Calculated properties

Task: estimate the DFT (r2SCAN) result for AgCa₂ (Pnma).
Answer: states at the Fermi level 0.69 per eV per atom

Task: estimate the r2SCAN+rVV10 result for Bi₇Sb₃ (R3m).
Answer: states at the Fermi level 0.088 per eV per atom

Q: What does r2SCAN+U give for CrMg₃₀YO₃₂ (P4/mmm)?
A: The states at the Fermi level is 0.034 per eV per atom.

Q: What does DFT (r2SCAN) give for Rh₄Zr₃Si₄ (Immm)?
A: The states at the Fermi level is 0.51 per eV per atom.

Q: What does DFT (r2SCAN) give for PdPtCu2 (Cmmm)?
A: The states at the Fermi level is 0.60 per eV per atom.

Task: estimate the DFT (r2SCAN) result for SnPd₇P₂Te₂ (I4/mmm).
Answer: states at the Fermi level 0.32 per eV per atom

Task: estimate the DFT (r2SCAN) result for RhMnNb₆ (I4/mmm).
Answer: states at the Fermi level 0.62 per eV per atom

Q: What does DFT (r2SCAN) give for PtNb₂Ti (Ama2)?
A: The states at the Fermi level is 0.59 per eV per atom.

Task: estimate the DFT (r2SCAN) result for InZnIrNi (F4̄3m).
Answer: states at the Fermi level 0.41 per eV per atom

Q: What does DFT (r2SCAN) give for Cu₈Ni₄Ca (I4/mmm)?
A: The states at the Fermi level is 0.51 per eV per atom.

Task: estimate the DFT (r2SCAN) result for Ni₈CoY₃ (R3̄m).
Answer: states at the Fermi level 0.93 per eV per atom

Task: estimate the DFT (r2SCAN) result for HgYbK₂F₆ (C2).
Answer: states at the Fermi level 0.15 per eV per atom

Task: estimate the DFT (r2SCAN) result for Au₅PdCa₆ (Cmmm).
Answer: states at the Fermi level 0.62 per eV per atom

Task: estimate the DFT (r2SCAN) result for RuFe₂Ta₃ (P4/mmm).
Answer: states at the Fermi level 0.58 per eV per atom

Task: estimate the DFT (r2SCAN) result for RuBa₃N₃ (Cmcm).
Answer: states at the Fermi level 0.18 per eV per atom

Task: estimate the DFT (r2SCAN) result for Ni₅Si₃ (I4cm).
Answer: states at the Fermi level 0.28 per eV per atom

Task: estimate the DFT (r2SCAN) result for FeNb₃ (P2₁/m).
Answer: states at the Fermi level 0.74 per eV per atom

Q: What does DFT (r2SCAN) give for BaSrZn2Ge2 (P-3m1)?
A: The states at the Fermi level is 0.18 per eV per atom.

Task: estimate the DFT (r2SCAN) result for Ti6NbZn (P4/mmm).
Answer: states at the Fermi level 1.10 per eV per atom

Q: What does DFT (r2SCAN) give for Zr3NbFe4 (P4/mmm)?
A: The states at the Fermi level is 0.55 per eV per atom.

Q: What does DFT (r2SCAN) give for Cu7Zn3 (C2/m)?
A: The states at the Fermi level is 0.28 per eV per atom.

Task: estimate the DFT (r2SCAN) result for Y6SnSe2S3 (C2/m).
Answer: states at the Fermi level 0.31 per eV per atom

Q: What does DFT (r2SCAN) give for Al₂Pd₁₃ (P1̄)?
A: The states at the Fermi level is 1.06 per eV per atom.

Q: What does DFT (r2SCAN) give for Ba2Ir2Ga (C2/c)?
A: The states at the Fermi level is 0.45 per eV per atom.